[AM05] Mg₂O₈P₂Sr in #147: cell volume V (13 atoms) = 188.1 Å³
[MACE-MPA-0 (machine-learned potential)] BaHf₂O₆Sr in #44: unit-cell volume = 288.6 Å³, number of formula units Z = 2
[PBE] lutetium oxide in #51: cell volume = 143.4 Å³, number of formula units Z = 2
[r²SCAN+D3(BJ)] AlAsB₃N₃ in #25: conventional cell volume (Z = 1) = 95.35 Å³, volume per atom = 11.92 Å³
[r²SCANh] Pt7Sn8TcS8 in P1: conventional cell volume (24 atoms) = 467.0 Å³
[PBEsol] stannite-type CdCu₂SnTe₄: volume of the unit cell (16 atoms) = 469.3 Å³
[HSEsol] AgNi₃ in #12: volume of the conventional unit cell (8 atoms) = 99.57 Å³
[r²SCAN] Au₃Ba₆In in #11: conventional cell volume = 865.6 Å³, number of atoms in the cell = 20
[optB86b-vdW] Br₃HgPb in #12: unit cell volume = 686.8 Å³, number of atoms in the cell = 20
[r²SCAN] HgMg₄O₅ in #166: volume of the unit cell (hexagonal axes) = 321.3 Å³, number of formula units Z = 3
[HSE06] Ca₂O₈Pt₃ in #166: cell volume (hexagonal axes) = 510.5 Å³, number of formula units Z = 3, volume per atom = 13.09 Å³
[GFN1-xTB (tight binding)] ordered In₀.₂₅Al₀.₇₅P₀.₂₅As₀.₇₅ in #160: cell volume V (hexagonal axes, 48 atoms) = 1085 Å³
[PBE] modderite (cobalt arsenide): unit-cell volume (Z = 4) = 107.8 Å³
[HSE06] O₆Pb₃W in #146: unit-cell volume (hexagonal axes, 30 atoms) = 497.7 Å³
[PET-OMat-S (machine-learned potential)] GePtSiTi₂ in #26: cell volume (10 atoms) = 154.6 Å³, volume per atom = 15.46 Å³
[PET-OMAD-S (machine-learned potential)] ordered Cs₀.₅Rb₀.₅W₂O₆ in #216: unit cell volume (72 atoms) = 1105 Å³, volume per atom = 15.35 Å³
[PBEsol] Al₈Ni₅Pt₅TiZn in #119: cell volume (40 atoms) = 528.0 Å³, volume per atom = 13.20 Å³
[r²SCAN] Pt₉Rb₁₀S₁₄ in #160: cell volume (hexagonal axes, Z = 3) = 2796 Å³, volume per atom = 28.24 Å³
[r²SCAN] KZr2N3 in I4/mmm: unit cell volume (Z = 2) = 189.1 Å³
[PET-OMat-S (machine-learned potential)] CdPt₃ in #187: unit-cell volume (4 atoms) = 65.87 Å³
[PBE] InSbS2 in R-3m: volume of the unit cell (hexagonal axes, 12 atoms) = 306.3 Å³
[BEEF-vdW] zinc diphosphide in #194: conventional cell volume (6 atoms) = 99.35 Å³, volume per atom = 16.56 Å³
[PBEsol] Pt₂Si₂Tb in #139: unit cell volume (Z = 2) = 168.0 Å³
[r²SCAN+rVV10] BaGeI₄ in #13: volume of the conventional unit cell = 492.1 Å³, number of atoms in the cell = 12